Computed values

Crystal & Space group & measured & Theory & Remark & Formation energy per atom [eV per atom] \\
\hline
LaLiO$_{2}$ & No. 156 & - & SevenNet-0 (machine-learned potential) & - & -2.73 \\
La2CuGaO6 & P21/c & - & DFT-r2SCAN & - & -2.58 \\
Na$_{2}$Zn$_{3}$PdCl$_{12}$ & No. 162 & - & rev-vdW-DF2 & - & -1.20 \\
CsRbO$_{6}$Br$_{2}$ & No. 160 & - & MACE-MPA-0 (machine-learned potential) & doubtful: it relaxed to a cell whose proportions differ from the given one's by over 8% & -0.85 \\
Rb$_{2}$Be$_{2}$O$_{3}$ & No. 15 & - & r2SCAN+rVV10 & - & -2.28 \\
ThGeTe & No. 129 & - & r2SCAN+rVV10 & - & -1.11 \\
indium antimonate & No. 65 & - & r2SCAN+rVV10 & - & -1.77 \\
YTl$_{2}$ & No. 141 & - & DFT-r2SCAN & - & -0.37 \\
NbReIrGa & No. 216 & - & DFT-r2SCAN & - & -0.35 \\
PdPtSbSn & No. 156 & - & PET-OMAD-S (machine-learned potential) & - & -0.51 \\
CsK$_{4}$Bi$_{2}$I & No. 123 & - & DFT-PBE & - & -0.56 \\
Sm$_{12}$Sc$_{14}$Pt$_{7}$ & No. 202 & - & DFT-r2SCAN & - & -0.61 \\
Li$_{2}$PdBi & No. 216 & - & DFT-r2SCAN & - & -0.55 \\
Li$_{4}$SrP$_{2}$ & No. 166 & - & DFT-r2SCAN & - & -0.96 \\
Li5Al6H2F2 & P-3m1 & - & r2SCAN+rVV10 & - & -0.97 \\
magnesium metagermanate & No. 161 & MgGeO3 (phase not stated): formation enthalpy = -2.5046 eV/atom (298 K) & DFT-r2SCAN & - & -2.27 \\
Na$_{2}$TcI$_{6}$ & No. 148 & - & r2SCAN+rVV10 & - & -0.74 \\
CsPaF$_{6}$ & No. 67 & - & DFT-PBEsol & - & -3.64 \\
Ca$_{2}$ZrSi$_{4}$O$_{12}$ & No. 11 & - & DFT-r2SCAN & - & -3.27 \\
RbCl$_{3}$ & No. 19 & - & r2SCAN+rVV10 & - & -1.29 \\
Tl$_{3}$TaO$_{4}$ & No. 217 & - & DFT (LDA) & doubtful: it includes the strain energy of another functional's geometry & -1.64 \\
Li$_{2}$InGaTe$_{4}$ & No. 82 & - & DFT-PBEsol & - & -0.58 \\
defect chalcopyrite cadmium gallium selenide & - & - & r2SCAN+rVV10 & - & -0.73 \\
Li$_{11}$Mn$_{5}$SbO$_{18}$ & No. 43 & - & r2SCAN+U & - & -2.14 \\
TiFe6Ge6 & P6/mmm & - & DFT-r2SCAN & - & -0.15 \\
TaI2Br3 & C2/m & - & r2SCAN+rVV10 & - & -0.83 \\
CaMg$_{2}$Au & No. 63 & - & DFT-r2SCAN & - & -0.53 \\
AlTiCN & P3m1 & - & DFT-r2SCAN & - & -0.97 \\
ScPt2Al & Fm-3m & - & DFT-PBE & - & -1.11 \\
KCrVF$_{6}$ & No. 47 & - & r2SCAN+U & - & -3.06 \\
titanium diselenide & No. 141 & - & MACE-MPA-0 (machine-learned potential) & - & -0.94 \\
tetragonal KN3 & I4/mcm & formation enthalpy = -0.33 kcal/mol & r2SCAN+rVV10 & - & -0.25 \\